DFT results

1. Zn2TeS [P-4m2]: PET-OMat-S (machine-learned potential) unit cell volume 98.73 Å³, number of formula units Z 1
2. ZrTa2NbB4 [Pmm2]: DFT-r2SCAN conventional cell volume 94.48 Å³, number of atoms in the cell 8
3. LaYIr2Al [C2]: DFT-r2SCAN volume of the unit cell 212.5 Å³, number of atoms in the cell 10
4. Si2As2O7 [P-3]: r2SCAN+rVV10 unit-cell volume (Z = 1) 174.7 Å³